Crystal  Symmetry  Functional  Sommerfeld coefficient γ [mJ/(mol K²)]
Ti3CN2  Immm  PBEsol+DMFT  5.844